Computed values

At the PBE+D3 level, monoclinic Ag₂S (P2₁/m) (remark: doubtful: it relaxed to a cell whose proportions differ from the given one's by over 8%) shows a conventional cell volume (6 atoms) of 113.8 Å³.

At the r2SCAN level, monoclinic VP₄ (C2/m) shows a cell volume V of 155.9 Å³ and a number of atoms in the cell of 10.

According to r2SCAN, tetragonal Nb₂MoRu (P4/mmm) has a unit-cell volume (4 atoms) of 65.01 Å³.

At the r2SCAN level, CaAgAs (P-62m) shows a unit-cell volume (Z = 3) of 193.1 Å³ and a volume per atom of 21.46 Å³.

At the PBEsol level, rhombohedral CuZr (R-3m) shows a unit-cell volume (hexagonal axes, 6 atoms) of 104.5 Å³.

According to r2SCAN, tetragonal Pd₂Cu₃Zn₄In (P4/mmm) has a unit-cell volume of 137.9 Å³ and a number of formula units Z of 1.

According to PET-OMat-S+D3(BJ) (machine-learned potential), monoclinic C₂H₆Zn (P2₁/c) has a volume of the unit cell (18 atoms) of 174.3 Å³.

According to r2SCAN, PbMoF6 (R-3m) has a unit-cell volume (hexagonal axes) of 332.1 Å³ and a number of formula units Z of 3.

At the PET-MAD-S 1.6+D3(BJ) (machine-learned potential) level, orthorhombic ZrSSe (Pmn2₁) shows a cell volume of 294.2 Å³ and a number of atoms in the cell of 12.

At the PBEsol level, VOF (P41212) shows a conventional cell volume (12 atoms) of 128.5 Å³.

At the PBEsol level, LaY2Ni9 (R-3m) shows a cell volume V (hexagonal axes, 36 atoms) of 508.0 Å³.

At the PBE level, ε-TaN (P-62m) shows a cell volume V (Z = 3) of 69.03 Å³ and a volume per atom of 11.51 Å³.

According to MACE-MPA-0 (machine-learned potential), monoclinic Ga₂BiO₅ (C2/c) has a unit cell volume (Z = 4) of 391.4 Å³ and a volume per atom of 12.23 Å³.

According to rev-vdW-DF2, rhombohedral perovskite CsGeBr₃ has a volume of the unit cell (hexagonal axes, Z = 3) of 522.8 Å³.

According to PET-OMat-S (machine-learned potential), wurtzite AlSb (P6₃mc) has a cell volume V (Z = 2) of 120.9 Å³.

According to PET-OMat-S (machine-learned potential), trigonal SrCoGaO₆ (P-31m) has a volume of the unit cell (Z = 2) of 240.9 Å³ and a volume per atom of 13.38 Å³.

At the PBEsol level, AuInO2 (R-3m) shows a cell volume V (hexagonal axes, 12 atoms) of 175.6 Å³.

At the r2SCAN level, orthorhombic LaFeSn₂ (Cmcm) shows a cell volume V of 401.4 Å³ and a number of atoms in the cell of 16.

According to PBEsol, orthorhombic CaGa₂O₄ (P2₁2₁2₁) has a unit cell volume of 322.3 Å³, a number of formula units Z of 4 and a volume per atom of 11.51 Å³.

According to PBEsol, tetragonal Sc₂CoGa (P4/mmm) has a unit cell volume (4 atoms) of 65.84 Å³.

According to PBE+D3, rhombohedral ZnGeN₂ (R-3m) has a unit-cell volume (hexagonal axes, Z = 3) of 115.9 Å³ and a volume per atom of 9.655 Å³.

At the PBEsol level, cubic CsRbSnI₆ (F-43m) shows a cell volume (36 atoms) of 1523 Å³.

At the CHGNet 0.3.0 (machine-learned potential) level, argutite (GeO₂) shows a volume of the unit cell (6 atoms) of 58.44 Å³.

According to r2SCAN, trigonal AcNiSbH (P3m1) has a cell volume of 79.36 Å³, a number of atoms in the cell of 4 and a volume per atom of 19.84 Å³.